Computed values

HSE06 + SOC gives hole-type charge carriers in SrLa<sub>2</sub>Se<sub>4</sub> (I-42d, tetragonal) a Seebeck coefficient at 300 K (doping 1e+18 per cm³) of 488 μV/K, a Seebeck coefficient at 300 K (doping 1e+19 per cm³) of 295 μV/K, a Seebeck coefficient at 300 K (doping 1e+20 per cm³) of 139 μV/K and a Seebeck coefficient at 300 K (doping 1e+21 per cm³) of 64 μV/K.
r²SCAN + SOC gives hole-type charge carriers in ordered In<sub>0.5</sub>Al<sub>0.5</sub>Te (I4/mcm, tetragonal) (remark: The undoped crystal's own electrons and holes change the coefficient by 10 μV/K or more up to 10¹⁹ per cm³ at 300 K, up to 10¹⁹ at 600 K and up to 10²⁰ at 900 K, and the second set's often at heavier doping and lower temperature too. Those values hang on the gap, and on giving electrons and holes the same relaxation time. r2SCAN usually makes a gap too narrow. HSE06 gives these bands a gap of 0.18 eV) a Seebeck coefficient at 300 K (doping 1e+18 per cm³) of 106 μV/K, a Seebeck coefficient at 300 K (doping 1e+19 per cm³) of 212 μV/K, a Seebeck coefficient at 300 K (doping 1e+20 per cm³) of 89 μV/K and a Seebeck coefficient at 300 K (doping 1e+21 per cm³) of 17 μV/K.
HSE06 + SOC predicts that hole-type charge carriers in ordered Ga<sub>0.5</sub>Al<sub>0.5</sub>O (R-3m, rhombohedral) has a Seebeck coefficient at 300 K (doping 1e+18 per cm³) of 207 μV/K, a Seebeck coefficient at 300 K (doping 1e+19 per cm³) of 168 μV/K and a Seebeck coefficient at 300 K (doping 1e+20 per cm³) of 31 μV/K.
r²SCAN + SOC predicts that electrons in the conduction band of GaGeSe (R-3m, rhombohedral) (remark: The undoped crystal's own electrons and holes change the coefficient by 10 μV/K or more up to 10¹⁸ per cm³ at 900 K, and the second set's often at heavier doping and lower temperature too. Those values hang on the gap, and on giving electrons and holes the same relaxation time. r2SCAN usually makes a gap too narrow. HSE06 gives these bands a gap of 0.98 eV) has a Seebeck coefficient at 300 K (doping 1e+18 per cm³) of -211 μV/K, a Seebeck coefficient at 300 K (doping 1e+19 per cm³) of -72 μV/K and a Seebeck coefficient at 300 K (doping 1e+20 per cm³) of -73 μV/K.
HSE06 + SOC predicts that holes in FeSe2 (Pa-3) has a Seebeck coefficient at 300 K (doping 1e+18 per cm³) of 678 μV/K, a Seebeck coefficient at 300 K (doping 1e+19 per cm³) of 480 μV/K, a Seebeck coefficient at 300 K (doping 1e+20 per cm³) of 287 μV/K and a Seebeck coefficient at 300 K (doping 1e+21 per cm³) of 114 μV/K.
r²SCAN + SOC predicts that electrons in the conduction band of NH<sub>4</sub>LiPO<sub>3</sub>F (P2<sub>1</sub>/c, monoclinic) has a Seebeck coefficient at 300 K (doping 1e+18 per cm³) of -412 μV/K, a Seebeck coefficient at 300 K (doping 1e+19 per cm³) of -220 μV/K and a Seebeck coefficient at 300 K (doping 1e+20 per cm³) of -73 μV/K.
r²SCAN + SOC predicts that holes in La3CuSnSe7 (P63) has a Seebeck coefficient at 300 K (doping 1e+18 per cm³) of 537 μV/K, a Seebeck coefficient at 300 K (doping 1e+19 per cm³) of 342 μV/K, a Seebeck coefficient at 300 K (doping 1e+20 per cm³) of 169 μV/K and a Seebeck coefficient at 300 K (doping 1e+21 per cm³) of 41 μV/K.
r²SCAN + SOC predicts that electrons in the conduction band of TiSnO<sub>4</sub> (Cmmm, orthorhombic) has a Seebeck coefficient at 300 K (doping 1e+18 per cm³) of -455 μV/K, a Seebeck coefficient at 300 K (doping 1e+19 per cm³) of -262 μV/K, a Seebeck coefficient at 300 K (doping 1e+20 per cm³) of -100 μV/K and a Seebeck coefficient at 300 K (doping 1e+21 per cm³) of -29 μV/K.